Formula	Space group	Case	Functional	Result
Al8P3As4Sb	Pm	-	DFT-r2SCAN	frequency of the lowest Γ-point optical mode (negative values denote imaginary frequencies) 57.71 1/cm
cesium hexachloroniobate(V)	R-3	at 2 GPa	DFT-PBEsol	frequency of the lowest Γ-point optical mode (negative values denote imaginary frequencies) 61.45 1/cm
MgCdHgS3	Cm	-	DFT-PBEsol	frequency of the lowest Γ-point optical mode (negative values denote imaginary frequencies) 36.88 1/cm
K2Ca2BiAs	P4mm	+1.5% biaxial strain in the (001) plane	DFT-r2SCAN	frequency of the lowest Γ-point optical mode (negative values denote imaginary frequencies) 40.49 1/cm; mean electronic dielectric constant ε_∞ 5.775; isotropically averaged refractive index n(λ → ∞) 2.403
VW2	I4/mmm	+3% shear strain between [001] and [110]	DFT-r2SCAN	frequency of the lowest Γ-point optical mode (negative values denote imaginary frequencies) 163.6 1/cm
fluorite-type platinum dialuminide	-	+2.4% uniaxial strain along [111]	rVV10+SOC	frequency of the lowest Γ-point optical mode (negative values denote imaginary frequencies) 216.7 1/cm
vanadyl phosphate	P42/mbc	+1% uniaxial strain along [001]	DFT-PBEsol	frequency of the lowest Γ-point optical mode (negative values denote imaginary frequencies) 19.64 1/cm; mean electronic dielectric constant ε_∞ 4.090; isotropically averaged refractive index n(λ → ∞) 2.022; optical birefringence (extraordinary minus ordinary) 0.189
ordered Si0.1Ge0.9	I-4m2	+1.6% uniaxial strain along [110]	GFN1-xTB (tight binding)	frequency of the lowest Γ-point optical mode (negative values denote imaginary frequencies) 50.17 1/cm
trigonal selenium	-	-	r2SCAN+D3(BJ)	frequency of the lowest Γ-point optical mode (negative values denote imaginary frequencies) 107.1 1/cm
LaNiCuAl2	P4/nmm	-	SevenNet-0 (machine-learned potential)	frequency of the lowest Γ-point optical mode (negative values denote imaginary frequencies) 51.08 1/cm
BaAg2SnS2Se2	C2	+2% biaxial strain in the (001) plane	DFT-HSE06	frequency of the lowest Γ-point optical mode (negative values denote imaginary frequencies) 32.14 1/cm
Sr2AsCl	R-3m	+1% biaxial strain in the (0001) plane	DFT (LDA)	frequency of the lowest Γ-point optical mode (negative values denote imaginary frequencies) 102.1 1/cm
chalcopyrite copper gallium sulfide	I-42d	-3% uniaxial strain along [110]	HISS+SOC	frequency of the lowest Γ-point optical mode (negative values denote imaginary frequencies) 84.83 1/cm
MgAg5	F-43m	-	DFT-HSE06	frequency of the lowest Γ-point optical mode (negative values denote imaginary frequencies) -33.73 1/cm
MnSiAl	P42/mmc	-	SevenNet-l3i5 (machine-learned potential)	frequency of the lowest Γ-point optical mode (negative values denote imaginary frequencies) 94.95 1/cm
Li5NBr2	Immm	+3.38% shear strain between [010] and [100]	DFT-r2SCAN	frequency of the lowest Γ-point optical mode (negative values denote imaginary frequencies) 78.87 1/cm
B2 potassium hydride	-	+2.4% biaxial strain in the (001) plane, other dimensions held	DFT-HSE06	frequency of the lowest Γ-point optical mode (negative values denote imaginary frequencies) 338.7 1/cm
LiIrSSe	R3m	-	DFT-PBEsol	frequency of the lowest Γ-point optical mode (negative values denote imaginary frequencies) -126.4 1/cm
MgPt2Sn	I4/mmm	-	DFT-PBEsol	frequency of the lowest Γ-point optical mode (negative values denote imaginary frequencies) 68.13 1/cm
Ti2AlSn	I-4m2	-	DFT-r2SCAN	frequency of the lowest Γ-point optical mode (negative values denote imaginary frequencies) 146.2 1/cm; e-ph resistivity at 300 K (I ∥ ab) 26.33 micro-ohm cm; ρ_c (phonon-limited, 300 K) 26.66 micro-ohm cm; electron-phonon coupling parameter 0.295; mean free path of electrons at 300 K 5.972 nm
zinc metagermanate	R-3	on the lattice of ZnHfO3	DFT-PBEsol	frequency of the lowest Γ-point optical mode (negative values denote imaginary frequencies) 47.89 1/cm
MgHgZnCdTe4	Cm	-3% biaxial strain in the (010) plane	DFT-HSE06	frequency of the lowest Γ-point optical mode (negative values denote imaginary frequencies) 25.87 1/cm
In2BiSbS6	Pmn21	-	PET-OMAD-S (machine-learned potential)	frequency of the lowest Γ-point optical mode (negative values denote imaginary frequencies) 24.19 1/cm
Ti5Mo4Ir	P4/mmm	-	DFT-PBEsol	frequency of the lowest Γ-point optical mode (negative values denote imaginary frequencies) 35.03 1/cm